Computed values

Li2TlGaSe4 (space group I-4, no. 82) | r2SCAN+rVV10 | ΔE_hull: 0.0 meV per atom | cohesive energy: 3.31 eV atom⁻¹ | density: 5.04 g/cc | SOC-corrected formation energy: -0.878 eV atom⁻¹